DFT results

Crystal  Symmetry  Case  Theory  Result
NaNb3O8  Ia-3  -  HSE06  net magnetic moment μ 0.00 μB per atom
Ba<sub>2</sub>PdCu<sub>3</sub>  Fmmm  -  r2SCAN  Ba 5p PDOS per atom integrated over occupied states 6.0; occupied Ba 5p band center relative to the Fermi level -13.67 eV; Pd 4d PDOS per atom integrated over occupied states 9.7; occupied Pd 4d band center relative to the Fermi level -2.64 eV; Cu 3d PDOS per atom integrated over occupied states 9.9; occupied Cu 3d band center relative to the Fermi level -2.69 eV
SnIF  P2<sub>1</sub>  -  r2SCAN  modulus of elasticity in shear 6 GPa; E-modulus 15 GPa
monoclinic ZrO2  P21/c  Ta on Zr's site next to interstitial H  r2SCAN  metastable (+/2+) thermodynamic transition level above the valence band edge 3.69 eV; metastable (0/+) thermodynamic transition level above the valence band edge 2.20 eV